Computed values

Crystal; Theory; Work per unit area to separate the interface into two free surfaces [J m⁻²]; Shortest nearest-neighbor distance across the interface [Å]; Work function difference (film minus the substrate) [eV]
tetragonal YSi2(001)/TaAs2(10-1) stack, coincidence cell 4; r2SCAN+rVV10; 1.31; 2.25; -0.475